Simulation summary

crystal, space group, case, functional, remark, result
BaV6O11, Cmcm, -, r2SCAN+U, -, crystal density 5.24 g/cm3; formation energy with respect to competing phases 10 meV/atom
AsAuGe, C2, at 300 K, r²SCAN, -, phonon frequency below which 50% of the heat is carried for a grain size of 100 nm 56 1/cm; phonon frequency below which 90% of the heat is carried for a grain size of 100 nm 111 1/cm
CuIn6La, P4/mmm, -, r²SCAN, -, ρλ along the worst axis 32.7 ×10⁻¹⁶ Ω m²
Cu2F6Mn, C2/m, -, PBEsol, without LO-TO splitting, highest Γ-point phonon frequency 445 1/cm
NbNi4Pt, F-43m, -, r²SCAN, "metallic, and in good metals electrons carry most of the heat", "Pugh ratio (K/G) 2.04; compressional wave velocity 5.88 km s⁻¹; transverse sound velocity 3.20 km s⁻¹; average sound velocity 3.57 km s⁻¹; Debye characteristic temperature 462 K; κL,min 1.3 W m-1 K-1"
Fr4PtO4, I4/m, -, r2SCAN+rVV10, -, Pt 5d PDOS at EF (states/eV/Pt atom) 1.14; O 2p PDOS at EF (states/eV/O atom) 0.48
Ag2PTeSe4, P1, -, r2SCAN+rVV10, -, lightness (L*) 67; CIELAB a* -1; color parameter b* 1; chroma in the CIE L*a*b* colour space 1
HfO6Sr2Zr, I4/m, -, SevenNet-l3i5 (machine-learned potential), -, maximum zone-centre vibrational frequency of the computational cell 794.5 1/cm